Simulation summary

## SnIrS (space group P21/c)
HSE06+SOC results
intrinsic S at T = 600 K (DOS scattering model): 431 μV K⁻¹
intrinsic S at T = 900 K (DOS scattering model): 323 μV K⁻¹

## LaTeF (space group P63/mmc)
HSE06+SOC results
intrinsic S at T = 900 K (DOS scattering model): -611 μV K⁻¹

## HgCd2Se3 (space group Cc)
r2SCAN+SOC results
remark: The undoped crystal's own electrons and holes change the coefficient by 10 μV/K or more up to 10¹⁸ per cm³ at 600 K and up to 10¹⁹ at 900 K, and the second set's often at heavier doping and lower temperature too. Those values, of which some even have their sign reversed, hang on the gap, and on giving electrons and holes the same relaxation time. r2SCAN usually makes a gap too narrow. HSE06 gives these bands a gap of 0.81 eV
intrinsic S at T = 300 K (DOS scattering model): -575 μV K⁻¹
intrinsic S at T = 600 K (DOS scattering model): -267 μV K⁻¹
intrinsic S at T = 900 K (DOS scattering model): -171 μV K⁻¹

## Ag2TeS (space group Cmc21)
HSE06+SOC results
intrinsic S at T = 300 K (DOS scattering model): -2 μV K⁻¹
intrinsic S at T = 600 K (DOS scattering model): -3 μV K⁻¹
intrinsic S at T = 900 K (DOS scattering model): -2 μV K⁻¹

## Ba3CrN3 (space group P63/m)
HSE06+SOC results
intrinsic S at T = 300 K (DOS scattering model): -16 μV K⁻¹
intrinsic S at T = 600 K (DOS scattering model): -27 μV K⁻¹
intrinsic S at T = 900 K (DOS scattering model): -38 μV K⁻¹

## Cu2Ga2SeS3 (space group C2)
r2SCAN+SOC results
remark: The undoped crystal's own electrons and holes change the coefficient by 10 μV/K or more up to 10¹⁸ per cm³ at 900 K, and the second set's often at heavier doping and lower temperature too. Those values hang on the gap, and on giving electrons and holes the same relaxation time. r2SCAN usually makes a gap too narrow. HSE06 gives these bands a gap of 1.93 eV
intrinsic S at T = 600 K (DOS scattering model): -895 μV K⁻¹
intrinsic S at T = 900 K (DOS scattering model): -588 μV K⁻¹

## Ag2SnTeS2 (space group Cmc21)
r2SCAN+SOC results
remark: The undoped crystal's own electrons and holes change the coefficient by 10 μV/K or more up to 10¹⁸ per cm³ at 600 K and up to 10¹⁹ at 900 K, and the second set's often at heavier doping and lower temperature too. Those values, of which some even have their sign reversed, hang on the gap, and on giving electrons and holes the same relaxation time. r2SCAN usually makes a gap too narrow. HSE06 gives these bands a gap of 1.06 eV
intrinsic S at T = 300 K (DOS scattering model): -870 μV K⁻¹
intrinsic S at T = 600 K (DOS scattering model): -416 μV K⁻¹
intrinsic S at T = 900 K (DOS scattering model): -263 μV K⁻¹

## Cd2Si2AsP3 (space group C2)
r2SCAN+SOC results
intrinsic S at T = 900 K (DOS scattering model): -630 μV K⁻¹

## NdCuW2O8 (space group P-1)
r2SCAN+SOC results
remark: The undoped crystal's own electrons and holes change the coefficient by 10 μV/K or more up to 10¹⁸ per cm³ at 900 K, and the second set's often at heavier doping and lower temperature too. Those values hang on the gap, and on giving electrons and holes the same relaxation time. r2SCAN usually makes a gap too narrow. In the DFT code and without spin-orbit coupling, HSE06 gives these bands a gap of 2.52 eV
intrinsic S at T = 900 K (DOS scattering model): -710 μV K⁻¹

## SrZnSi (space group P63/mmc)
HSE06+SOC results
intrinsic S at T = 300 K (DOS scattering model): 72 μV K⁻¹
intrinsic S at T = 600 K (DOS scattering model): 82 μV K⁻¹
intrinsic S at T = 900 K (DOS scattering model): 73 μV K⁻¹

## niobium diphosphide (space group C2/m)
HSE06+SOC results
intrinsic S at T = 300 K (DOS scattering model): -32 μV K⁻¹
intrinsic S at T = 600 K (DOS scattering model): -40 μV K⁻¹
intrinsic S at T = 900 K (DOS scattering model): -36 μV K⁻¹

## CaCd2Sb2 (space group P-3m1)
HSE06+SOC results
intrinsic S at T = 300 K (DOS scattering model): 275 μV K⁻¹
intrinsic S at T = 600 K (DOS scattering model): 114 μV K⁻¹
intrinsic S at T = 900 K (DOS scattering model): 74 μV K⁻¹

## Ge4Se3S (space group P-1)
r2SCAN+SOC results
remark: The undoped crystal's own electrons and holes change the coefficient by 10 μV/K or more up to 10¹⁸ per cm³ at 900 K, and the second set's often at heavier doping and lower temperature too. Those values hang on the gap, and on giving electrons and holes the same relaxation time. r2SCAN usually makes a gap too narrow. HSE06 gives these bands a gap of 1.43 eV
intrinsic S at T = 600 K (DOS scattering model): -691 μV K⁻¹
intrinsic S at T = 900 K (DOS scattering model): -431 μV K⁻¹

## Mg3Si9B36C (space group R3m)
r2SCAN+SOC results
remark: The undoped crystal's own electrons and holes change the coefficient by 10 μV/K or more up to 10¹⁸ per cm³ at 900 K, and the second set's often at heavier doping and lower temperature too. Those values hang on the gap, and on giving electrons and holes the same relaxation time. r2SCAN usually makes a gap too narrow. HSE06 gives these bands a gap of 1.64 eV
intrinsic S at T = 600 K (DOS scattering model): -856 μV K⁻¹
intrinsic S at T = 900 K (DOS scattering model): -585 μV K⁻¹

## BiSb3Te6 (space group R3m)
HSE06+SOC results
intrinsic S at T = 600 K (DOS scattering model): -84 μV K⁻¹
intrinsic S at T = 900 K (DOS scattering model): -78 μV K⁻¹

## HfCoAs (space group Pnma)
r2SCAN+SOC results
remark: The undoped crystal's own electrons and holes change the coefficient by 10 μV/K or more up to 10²¹ per cm³ at 300 K, up to 10²¹ at 600 K and up to 10²¹ at 900 K, and the second set's often at heavier doping and lower temperature too. Those values, of which some even have their sign reversed, hang on the overlap, and on giving electrons and holes the same relaxation time. r2SCAN can close a real gap. HSE06 gives these bands no gap
intrinsic S at T = 300 K (DOS scattering model): -30 μV K⁻¹
intrinsic S at T = 600 K (DOS scattering model): -46 μV K⁻¹
intrinsic S at T = 900 K (DOS scattering model): -40 μV K⁻¹